Simulation summary

compound & symmetry & method & shear modulus μ [GPa] & elastic modulus (E) [GPa] \\
\hline
triclinic Fe$_{19}$Si$_{12}$O$_{48}$ & P$\bar{1}$, no. 2 & r2SCAN & 63 & 164 \\